Computed values

We ran r2SCAN on Co$_{3}$Fe (P4/nmm) and found that its absorption of a small sphere in water (400 to 700 nm) is 15 μm²/μm³ and its absorption of a small sphere in water (700 to 1350 nm) is 5.5 μm²/μm³.

We ran r2SCAN on Au$_{3}$CuLa$_{3}$ (Imm2) and found that its absorption of a small sphere in water (400 to 700 nm) is 28 μm²/μm³ and its absorption of a small sphere in water (700 to 1350 nm) is 5.0 μm²/μm³.

We ran r2SCAN on Sb$_{2}$Ta (C2/m) and found that its absorption of a small sphere in water (400 to 700 nm) is 7.2 μm²/μm³ and its absorption of a small sphere in water (700 to 1350 nm) is 2.9 μm²/μm³.

When CNTi$_{6}$ (C2/m) is calculated with r2SCAN, the absorption of a small sphere in water (400 to 700 nm) is 15 μm²/μm³ and the absorption of a small sphere in water (700 to 1350 nm) is 5.2 μm²/μm³.

We ran r2SCAN on Au$_{7}$Ba$_{2}$Ga (P$\bar{4}$m2) and found that its absorption of a small sphere in water (400 to 700 nm) is 26 μm²/μm³ and its absorption of a small sphere in water (700 to 1350 nm) is 5.9 μm²/μm³.

When Mn2CrSi (Fm-3m) is calculated with r2SCAN, the absorption of a small sphere in water (400 to 700 nm) is 12 μm²/μm³ and the absorption of a small sphere in water (700 to 1350 nm) is 6.0 μm²/μm³.

When CoPd3 (Pm-3m) is calculated with r2SCAN, the absorption of a small sphere in water (400 to 700 nm) is 14 μm²/μm³ and the absorption of a small sphere in water (700 to 1350 nm) is 3.6 μm²/μm³.

When AuCuIn$_{2}$Se$_{4}$ (I$\bar{4}$2m) is calculated with r2SCAN+rVV10, the absorption of a small sphere in water (400 to 700 nm) is 8.8 μm²/μm³ and the absorption of a small sphere in water (700 to 1350 nm) is 3.6 μm²/μm³.

When La4Pt3Cu (Pm) is calculated with r2SCAN, the absorption of a small sphere in water (400 to 700 nm) is 18 μm²/μm³ and the absorption of a small sphere in water (700 to 1350 nm) is 6.7 μm²/μm³.

We ran r2SCAN on LaO$_{6}$Sb$_{2}$ (P$\bar{3}$1m) and found that its absorption of a small sphere in water (400 to 700 nm) is 7.0 μm²/μm³ and its absorption of a small sphere in water (700 to 1350 nm) is 3.0 μm²/μm³.

When Y3Bi2S (P-3m1) is calculated with r2SCAN+rVV10, the absorption of a small sphere in water (400 to 700 nm) is 14 μm²/μm³ and the absorption of a small sphere in water (700 to 1350 nm) is 7.8 μm²/μm³.

We ran r2SCAN on Ni$_{2}$Sn$_{5}$ (C2/c) and found that its absorption of a small sphere in water (400 to 700 nm) is 9.2 μm²/μm³ and its absorption of a small sphere in water (700 to 1350 nm) is 2.8 μm²/μm³.

We ran r2SCAN on AlCa$_{2}$Rh$_{2}$ (Immm) and found that its absorption of a small sphere in water (400 to 700 nm) is 19 μm²/μm³ and its absorption of a small sphere in water (700 to 1350 nm) is 7.6 μm²/μm³.